Calculated properties

Crystal, Symmetry, Case, Functional, Result
Tl2Pt2O7, Fd-3m, at 600 K, r2SCAN meta-GGA, phonon frequency below which 50% of the heat is carried 49 cm-1; phonon frequency below which 90% of the heat is carried 189 cm-1
monoclinic ITeV, "P2_1/m, #11", -, r2SCAN+rVV10, onset of opposite-spin states below the top of the valence band 0.24 eV; energy of the other spin channel's band edge above the conduction band minimum 0.66 eV
"YAlO3(110)/rhombohedral LaAlO3(0001) interface, coincidence cell 3", -, -, r2SCAN+rVV10 with HSE06 band edges, barrier height for holes going from YAlO3 to LaAlO3 -0.347 eV; barrier height for electrons going from LaAlO3 to YAlO3 1.76 eV
triclinic C14H28CoN2O16P4, "P-1, #2", -, r2SCAN+rVV10, modulus of rigidity 9.6 GPa; Young's modulus 24.6 GPa; lateral contraction ratio ν 0.28; theoretical density 1.84 g/cm3; inverse volume compressibility 14.5 GPa; universal elastic anisotropy index 6.2